First-principles data

- Sc5Te (Cm): r²SCAN total ms (with SOC) 0.06 μB per formula unit
- lithium vanadium pyrophosphate (P21): HSE06 computed lowest direct bandgap 3.37 eV
- CsPa(PO4)2 (P-3): r²SCAN ΔHf -2.88 eV atom⁻¹
- Yb2LuBiO6 (P21/c): r²SCAN electric field gradient (EFG) Vzz at lutetium nuclei -19.1 ×10²¹ V/m², EFG asymmetry (Lu) 0.56, abs(CQ) for Lu 1608 MHz, highest nuclear quadrupole resonance frequency of lutetium 333 MHz, electric field gradient (EFG) Vzz at bismuth nuclei 24.3 ×10²¹ V/m², EFG asymmetry (Bi) 0.52
- Nb3Ru4Cu (I4/mmm): r²SCAN λe-ph 0.50, relative contribution of the three lowest phonon branches to λ 15 %, SC transition temperature (Tc) 1.4 K, superconducting critical temperature Tc (anisotropic calculation) 2.9 K, McMillan superconducting critical temperature 1.5 K, Tc (Allen-Dynes) 1.6 K
- Cs3(B12H12)I (R-3m): r²SCAN ΔHf -0.52 eV atom⁻¹
- Li3HfV2Se6 (C2/m): r²SCAN E(VB) − E(VB−1) in the spin channel of the valence-band maximum 0.01 eV
- Ag2ZnF6 (P21/c): r²SCAN bulk elastic modulus 47 GPa